HfSi6CGe6 (space group Cm) / PET-OMAD-S (machine-learned potential) / GH: 35.84 GPa / isotropic Young's modulus in the Voigt–Reuss–Hill (VRH) scheme: 93.01 GPa / Voigt-Reuss-Hill Poisson ratio ν_VRH: 0.298 / longitudinal sound speed in the polycrystalline material: 4.995 km s⁻¹ / vt (polycrystal): 2.681 km s⁻¹ / Debye temperature (elastic): 334.6 K
MnFe5Tl4 (space group P4/mmm) / PET-OMat-S (machine-learned potential) (remark: doubtful: it relaxed to a cell whose proportions differ from the given one's by over 8%) / GH: 19.42 GPa / isotropic Young's modulus in the Voigt–Reuss–Hill (VRH) scheme: 53.04 GPa / stiffness matrix element C11: 100.2 GPa / stiffness matrix element C12: 56.70 GPa / stiffness matrix element C13: 57.77 GPa / stiffness matrix element C33: 66.53 GPa
Mo-Ru-Co compound MoRu₅Co (space group P3m1) / PET-OMat-S (machine-learned potential) / GH: 135.8 GPa / isotropic Young's modulus in the Voigt–Reuss–Hill (VRH) scheme: 347.2 GPa / stiffness matrix element C11: 443.7 GPa / stiffness matrix element C12: 174.8 GPa / stiffness matrix element C13: 157.2 GPa / stiffness matrix element C33: 484.2 GPa
Hf₅SnSi₂ (hafnium tin silicide) (space group I4/mcm) / PET-OMat-S (machine-learned potential) / GH: 62.86 GPa / isotropic Young's modulus in the Voigt–Reuss–Hill (VRH) scheme: 161.3 GPa / stiffness matrix element C11: 224.1 GPa / stiffness matrix element C12: 61.87 GPa / stiffness matrix element C13: 94.96 GPa / stiffness matrix element C33: 166.8 GPa